DFT results

[HSE06 hybrid DFT] W3Si4 in #139: volume of the unit cell = 191.5 Å³, number of formula units Z = 2